Computed values

We ran PBEsol on monoclinic titanium platinum nickel silicide (Ti₃Pt₂NiSi₃) in Cm, No. 8 and found that its theoretical bandgap is 0.97 eV.
When tetragonal Ba₈Sb₅Te in I-4, No. 82 is calculated with r2SCAN+rVV10, the DOS(EF) is 0.71 per eV per atom.
When triclinic lithium titanium oxide (Li₅Ti₈O₁₆) in P1, No. 1 is calculated with r2SCAN, the mass per unit volume is 4.00 g/cm³, the energy relative to competing phases is 10 meV atom⁻¹, the cohesive energy Ec is 6.16 eV/atom and the electronic DOS g(EF) is 0.11 per eV per atom.
When Ag2Cu7Al3 in Imm2 is calculated with PET-MAD-S 1.6 (machine-learned potential), the K0 is 125 GPa.